First-principles data

Calculations on Ce2Te3 (space group Pnma, #62) with DFT (r2SCAN) (remark: the magnetic order is undecided) yield a magnetic moment of 0.00 μB per formula unit. With DFT (r2SCAN), we obtain for Co2OsPd2 (space group P6_3/mmc, #194) a magnetic moment of 0.00 μB per formula unit.